First-principles data

compound & symmetry & system & method & calculated band gap [eV] \\
\hline
Mo$_{3}$RhAl$_{4}$ & Cmmm, orthorhombic & lattice parameters set to Ru$_{3}$RhAl$_{4}$ values & hybrid DFT (HSE06) & 0.00 \\